compound; symmetry; theory; pressure dependence of the mean index of refraction d⟨n⟩/dP [10⁻³ per GPa]; maximum stress-optic constant C [per TPa]; maximum acousto-optic figure of merit M_2 for longitudinal waves [10⁻¹⁵ s³/kg]; Brillouin figure (n⁷p²/ρv)_max [10⁻⁹ m² s/kg]
Na3BiSe3; R3c; r2SCAN+rVV10; 69.33; 124.8; 985.87; 1787